Within PBEsol+DMFT, Co3GaAl2In in C2/m is found to have a largest paramagnetic-state d-shell local moment at long times of 0.250 Bohr magnetons, a largest equal-time local magnetic moment of any d shell of 1.353 Bohr magnetons and a quasiparticle mass enhancement of 1.564.
tetragonal Ga₅Mn₂Ti in I4/mmm, tetragonal was studied in PBEsol+DMFT, where its largest paramagnetic-state d-shell local moment at long times equals 2.386 Bohr magnetons and its largest equal-time local magnetic moment of any d shell equals 2.858 Bohr magnetons.
Within PBEsol+DMFT, tetragonal AlMn₂Pb in P4/mmm, tetragonal (same cell size and shape as Mn₂GaAl) is found to have a largest paramagnetic-state d-shell local moment at long times of 1.218 Bohr magnetons, a largest equal-time local magnetic moment of any d shell of 2.204 Bohr magnetons and a quasiparticle mass enhancement of 2.586.
tetragonal CaCo₂GeSi in I4mm, tetragonal was studied in PBEsol+DMFT, where its largest paramagnetic-state d-shell local moment at long times equals 0.098 Bohr magnetons, its largest equal-time local magnetic moment of any d shell equals 1.369 Bohr magnetons and its quasiparticle mass enhancement equals 1.248.
hexagonal Al₃CuLiNiZr₃ in P6̄2c, hexagonal was studied in PBEsol+DMFT, where its largest paramagnetic-state d-shell local moment at long times equals 0.008 Bohr magnetons, its largest equal-time local magnetic moment of any d shell equals 1.001 Bohr magnetons and its quasiparticle mass enhancement equals 1.011.
hexagonal Cr₄N₃V in P6₃/mmc, hexagonal was studied in PBEsol+DMFT, where its largest paramagnetic-state d-shell local moment at long times equals 2.725 Bohr magnetons and its largest equal-time local magnetic moment of any d shell equals 3.001 Bohr magnetons.
a tetragonal CoMn₂(001) slab in I4₁/amd, tetragonal (t_film = 5.2 Å) was studied in PBEsol+DMFT (remark: not the ground state), where its largest paramagnetic-state d-shell local moment at long times equals 2.982 Bohr magnetons and its largest equal-time local magnetic moment of any d shell equals 3.312 Bohr magnetons.
Within PBEsol+DMFT, monoclinic FePt₅ in C2/m, monoclinic (ε_biax = +1% in the (100) plane) is found to have a largest paramagnetic-state d-shell local moment at long times of 2.848 Bohr magnetons and a largest equal-time local magnetic moment of any d shell of 2.995 Bohr magnetons.
Within PBEsol+DMFT, tetragonal Ir₄Ru₃ in I4/mmm, tetragonal is found to have a largest paramagnetic-state d-shell local moment at long times of 0.137 Bohr magnetons, a largest equal-time local magnetic moment of any d shell of 1.593 Bohr magnetons and a quasiparticle mass enhancement of 1.096.
Within PBEsol+DMFT, 1T-Li₂NiO₂ is found to have a largest paramagnetic-state d-shell local moment at long times of 1.889 Bohr magnetons and a largest equal-time local magnetic moment of any d shell of 1.917 Bohr magnetons.
Within PBEsol+DMFT, hexagonal AsHfPTi in P6₃mc, hexagonal is found to have a largest paramagnetic-state d-shell local moment at long times of 0.118 Bohr magnetons, a largest equal-time local magnetic moment of any d shell of 1.614 Bohr magnetons and a quasiparticle mass enhancement of 1.120.
Within PBEsol+DMFT, a trigonal Ni₃PdPt₂(112̄0) slab in P3m1, trigonal (t_film = 4.0 Å) is found to have a largest paramagnetic-state d-shell local moment at long times of 0.770 Bohr magnetons and a largest equal-time local magnetic moment of any d shell of 1.054 Bohr magnetons.
Ni6Te3Se in R3 was studied in PBEsol+DMFT, where its largest paramagnetic-state d-shell local moment at long times equals 0.069 Bohr magnetons, its largest equal-time local magnetic moment of any d shell equals 0.990 Bohr magnetons and its quasiparticle mass enhancement equals 1.459.
tetragonal Al₄GeNi₅ in P4/mmm, tetragonal was studied in PBEsol+DMFT, where its largest paramagnetic-state d-shell local moment at long times equals 0.051 Bohr magnetons, its largest equal-time local magnetic moment of any d shell equals 0.954 Bohr magnetons and its quasiparticle mass enhancement equals 1.156.
an orthorhombic AlMn₅(100) slab in Cmmm, orthorhombic (t_film = 7.8 Å) was studied in PBEsol+DMFT, where its largest paramagnetic-state d-shell local moment at long times equals 3.545 Bohr magnetons and its largest equal-time local magnetic moment of any d shell equals 3.697 Bohr magnetons.
MoNi4 in C2/m was studied in PBEsol+DMFT, where its largest paramagnetic-state d-shell local moment at long times equals 0.339 Bohr magnetons, its largest equal-time local magnetic moment of any d shell equals 1.746 Bohr magnetons and its quasiparticle mass enhancement equals 2.077.
Within PBEsol+DMFT, rhombohedral MgPt₄Ti₂Zn in R3̄m, rhombohedral is found to have a largest paramagnetic-state d-shell local moment at long times of 0.162 Bohr magnetons, a largest equal-time local magnetic moment of any d shell of 1.568 Bohr magnetons and a quasiparticle mass enhancement of 1.103.
Within PBEsol+DMFT, tetragonal Au₃Te₄V in P4̄2m, tetragonal is found to have a largest paramagnetic-state d-shell local moment at long times of 0.429 Bohr magnetons, a largest equal-time local magnetic moment of any d shell of 1.990 Bohr magnetons and a quasiparticle mass enhancement of 1.262.
Within PBEsol+DMFT, triclinic AgAlCu₂Ni₁₂ in P1̄, triclinic is found to have a largest paramagnetic-state d-shell local moment at long times of 0.306 Bohr magnetons, a largest equal-time local magnetic moment of any d shell of 1.019 Bohr magnetons and a quasiparticle mass enhancement of 2.135.
Within PBEsol+DMFT, tetragonal IrPd in I4₁/amd, tetragonal is found to have a largest paramagnetic-state d-shell local moment at long times of 0.043 Bohr magnetons, a largest equal-time local magnetic moment of any d shell of 0.814 Bohr magnetons and a quasiparticle mass enhancement of 1.033.
Within PBEsol+DMFT, tetragonal F₆In₂MoNa in P4/mmm, tetragonal (ordered P4/mmm structure with 67% unlike-atom pairs) is found to have a largest paramagnetic-state d-shell local moment at long times of 2.857 Bohr magnetons and a largest equal-time local magnetic moment of any d shell of 2.954 Bohr magnetons.
Within PBEsol+DMFT, hexagonal MnSe in P6₃/mmc, hexagonal (remark: not the ground state) is found to have a largest paramagnetic-state d-shell local moment at long times of 4.007 Bohr magnetons and a largest equal-time local magnetic moment of any d shell of 4.102 Bohr magnetons.
Within PBEsol+DMFT, P substituting for O (site 3 of 3) in NaCr3O8 in C2/m (1 in 24) is found to have a largest paramagnetic-state d-shell local moment at long times of 2.862 Bohr magnetons and a largest equal-time local magnetic moment of any d shell of 3.093 Bohr magnetons.
Within PBEsol+DMFT, a tetragonal Al₄CoCu₃(110) slab in P4/mmm, tetragonal (t_film = 6.2 Å) is found to have a largest paramagnetic-state d-shell local moment at long times of 0.476 Bohr magnetons, a largest equal-time local magnetic moment of any d shell of 1.391 Bohr magnetons and a quasiparticle mass enhancement of 1.550.
Within PBEsol+DMFT, orthorhombic AlCo₄Mn₃ in Cmcm, orthorhombic is found to have a largest paramagnetic-state d-shell local moment at long times of 3.246 Bohr magnetons and a largest equal-time local magnetic moment of any d shell of 3.469 Bohr magnetons.
A neutral Au monovacancy (site 2 of 4) in orthorhombic Au₆CuV in Pmmm, orthorhombic (32-atom simulation cell) was studied in PBEsol+DMFT, where its largest paramagnetic-state d-shell local moment at long times equals 3.287 Bohr magnetons and its largest equal-time local magnetic moment of any d shell equals 3.452 Bohr magnetons.
Within PBEsol+DMFT, tetragonal S₄V₅ in I4/m, tetragonal is found to have a largest paramagnetic-state d-shell local moment at long times of 0.256 Bohr magnetons, a largest equal-time local magnetic moment of any d shell of 1.858 Bohr magnetons and a quasiparticle mass enhancement of 1.311.
Within PBEsol+DMFT, orthorhombic BaCu₃O₅Sr in Amm2, orthorhombic is found to have a largest paramagnetic-state d-shell local moment at long times of 0.385 Bohr magnetons, a largest equal-time local magnetic moment of any d shell of 0.913 Bohr magnetons and a quasiparticle mass enhancement of 3.218.
tetragonal AgAu₄Ni in P4/mmm, tetragonal was studied in PBEsol+DMFT, where its largest paramagnetic-state d-shell local moment at long times equals 0.375 Bohr magnetons, its largest equal-time local magnetic moment of any d shell equals 1.006 Bohr magnetons and its quasiparticle mass enhancement equals 1.737.
Within PBEsol+DMFT, monoclinic Br₂Cs₂I₄Nb in C2/m, monoclinic is found to have a largest paramagnetic-state d-shell local moment at long times of 0.973 Bohr magnetons and a largest equal-time local magnetic moment of any d shell of 1.721 Bohr magnetons.
Within PBEsol+DMFT, the (010) surface of Ti4Fe2As3 in Amm2 (16.6 Å film) is found to have a largest paramagnetic-state d-shell local moment at long times of 2.279 Bohr magnetons and a largest equal-time local magnetic moment of any d shell of 2.568 Bohr magnetons.
Within PBEsol+DMFT, hexagonal Al₆CoZn₂ in P6̄2m, hexagonal is found to have a largest paramagnetic-state d-shell local moment at long times of 0.168 Bohr magnetons, a largest equal-time local magnetic moment of any d shell of 1.315 Bohr magnetons and a quasiparticle mass enhancement of 1.118.